Computed values

a P6/mmm TaB₂(101̄2)/Fm3̄m CaS(100) junction was studied in r2SCAN+rVV10 (remark: this method failed a lab check: work of separation), where its work of separation (WoS) equals 1.30 J/m2.